Within r2SCAN, a random solid solution of SrHf0.625Zr0.375O3 [I4/mcm] (remark: The cell didn't keep the structure that is given, since the atoms of one kind of site moved 0.35 Å together, so its values are those of a distorted form) is found to have a ⟨Hf–O⟩ bond length of 2.08 Å and a ⟨Zr–O⟩ bond length of 2.10 Å.